F4 Na1 Zn1 (P2_1/c, No. 14) was studied in r²SCAN, where its field gradient Vzz (Na) equals 1.11 ×10²¹ V/m², its field gradient's asymmetry (Na) equals 0.49, its quadrupole coupling size (Na) equals 2.80 MHz, its highest NQR line (Na) equals 1.45 MHz, its field gradient Vzz (Zn) equals -4.02 ×10²¹ V/m² and its field gradient's asymmetry (Zn) equals 0.21. tetragonal Cr5Si3 was studied in HSE06, where its energy of formation equals 0.0 eV/atom. In experiments on it, the formation enthalpy is -270 kJ/mol. Within r2SCAN+U, Ca1 Mo1 O3 (Cmcm, No. 63) is found to have a net moment of 0.0 μB/atom. Within r2SCAN+rVV10, Ba1 S2 Sr1 (P4/mmm, No. 123) is found to have an energy of formation of -2.4 eV/atom. A neutral Nb vacancy in NbWS3Te (Pm) (36-atom cell, from the pure elements) was studied in rVV10, where its defect formation energy equals 5.2 eV. Within r²SCAN, As1 Ca2 I2 Mg2 P1 (P2/m, No. 10) is found to have a mean electron mass of 0.32 m_e. Within r²SCAN, Ce1 Rh2 Si1 (Cmcm, No. 63) is found to have an electrons per atom (filled shells, Ce 5d) of 2.1, a band centre from the Fermi level (filled shells, Ce 5d) of -2.64 eV, an electrons per atom (filled shells, Ce 4f) of 1.1, a band centre from the Fermi level (filled shells, Ce 4f) of -0.52 eV, an electrons per atom (filled shells, Rh 4d) of 8.4 and a band centre from the Fermi level (filled shells, Rh 4d) of -2.81 eV. Ba3 Mg2 Zn3 (Cmcm, No. 63) was studied in r²SCAN, where its volume equals 33 Å³/atom. Al2 Ca1 O4 (P2_1, No. 4) was studied in HSE06, where its calculated least direct gap equals 6.12 eV and its calculated band gap with spin-orbit coupling equals 6.01 eV. Neutral V_{Ba} in Ba1 Ge1 Mg1 (P2_13, No. 198) (supercell size: 24 atoms) was studied in HSE06, where its calculated widest gap near the Fermi level equals 0.760 eV and its calculated gap between filled and empty levels equals 0.000 eV. Ag2 Al1 Bi1 S4 (Pmn2_1, No. 31) was studied in r²SCAN (remark: signs depend on the cell's orientation), where its Pockels coefficient (r51) equals 5.43 pm/V, its Pockels coefficient (r13) equals 2.16 pm/V, its Pockels coefficient (r42) equals 1.80 pm/V, its Pockels coefficient (r23) equals 1.43 pm/V and its Pockels coefficient (r33) equals -0.35 pm/V. Within r²SCAN, Ag2 Ga1 Sr1 (P6_3/mmc, No. 194) is found to have a unscreened plasma energy of free electrons of 5.94 eV, a least unscreened plasma energy over polarisations of 3.27 eV, a lowest plasmon of 3.19 eV, a width of clear window above plasmon of 0.00 eV, a plasmonic quality −ε1/ε2 at 633 nm of 1.0 and a sunlight absorbed by an opaque piece of 31 %.